- CuAu-I-type Ga₂SbAs: r²SCAN+rVV10 volume of the conventional unit cell 101.6 Å³, number of formula units Z 1
- Be₇CdS₅Se₃ in P3m1, No. 156: r2SCAN volume of the conventional unit cell 267.2 Å³, number of formula units Z 1, volume per atom 16.70 Å³
- PbO in P4/nmm, No. 129: r2SCAN unit cell volume 84.76 Å³, number of atoms in the cell 4
- Mg15ZnO16 in P4/mmm: r2SCAN cell volume V 298.2 Å³, number of atoms in the cell 32
- LiAu₆Mn in C2/m, No. 12: MACE-MPA-0 (machine-learned potential) unit-cell volume 275.8 Å³, number of formula units Z 2
- CoCs₃Cl₅ in I4/mcm, No. 140: r²SCAN+U unit-cell volume (Z = 4) 1251 Å³, volume per atom 34.74 Å³
- Al₃CuPtNi in Pmm2, No. 25: r2SCAN conventional cell volume 95.67 Å³, number of formula units Z 1
- B33 HfPt in Cmcm: PBE0 unit cell volume 149.2 Å³, number of atoms in the cell 8
- AuCuRb₂I₆ in I4/mmm, No. 139: PBEsol unit cell volume 751.0 Å³, number of formula units Z 2
- AlGa₃NAs₃ in Pmm2, No. 25: LDA conventional cell volume 148.9 Å³, number of atoms in the cell 8
- SnHfSr₂O₆ in I4/m, No. 87: r2SCAN cell volume 269.0 Å³, number of atoms in the cell 20
- MoCSi in I4mm, No. 107: PBEsol unit-cell volume (Z = 2) 68.40 Å³
- AlBi₇Si₈O₂₈ in C2, No. 5: r²SCANh volume of the conventional unit cell 1144 Å³, number of atoms in the cell 88
- Gd2Si2O7 in C2/m: r²SCANh unit cell volume 294.8 Å³, number of atoms in the cell 22
- Y4MgAg in P4/mmm: PBEsol unit cell volume (Z = 1) 161.9 Å³
- Cu₃Ni₂La in P6/mmm, No. 191: r2SCAN cell volume (6 atoms) 88.08 Å³